## ZrNi2Ge [P63/mmc]
GAM results
volume of the unit cell: 115.7 Å³
number of formula units Z: 2
volume per atom: 14.47 Å³

## CuCrSnTe4 [Imma]
r²SCAN+rVV10 results
unit cell volume: 765.5 Å³
number of atoms in the cell: 28

## Cs₃TaO₄ [I4̄2m, no. 121]
PBEsol results
unit-cell volume (Z = 2): 430.6 Å³

## Cs₂RbIrO₆ [Fm3̄m, no. 225]
LDA results
unit cell volume (Z = 4): 711.5 Å³

## Ga₇AlAs₇Sb [R3m, no. 160]
GFN1-xTB (tight binding) results
volume of the conventional unit cell (hexagonal axes): 1171 Å³
number of formula units Z: 3

## HfTaAl6 [P4/mmm]
r2SCAN results
conventional cell volume (Z = 1): 130.5 Å³
volume per atom: 16.31 Å³

## titanite-type CaSi₂O₅
rigid-ion Morse (force field) results
unit cell volume: 336.4 Å³
number of formula units Z: 4

## BaTaTe₃ [P6₃/mmc, no. 194]
PBEsol results
unit-cell volume: 308.5 Å³
number of atoms in the cell: 10
volume per atom: 30.85 Å³

## Ti2W3N5 [Ama2]
r2SCAN results
volume of the unit cell (40 atoms): 393.6 Å³
volume per atom: 9.840 Å³

## La₂RuSn₄ [Amm2, no. 38]
r2SCAN results
unit cell volume: 378.7 Å³
number of formula units Z: 2
volume per atom: 27.05 Å³

## Pr₃Co₆Cd₂ [Im3̄m, no. 229]
PBE results
volume of the conventional unit cell: 810.9 Å³
number of formula units Z: 4

## MgPb₂S₂Se [P3m1, no. 156]
LDA results
unit-cell volume: 175.4 Å³
number of formula units Z: 1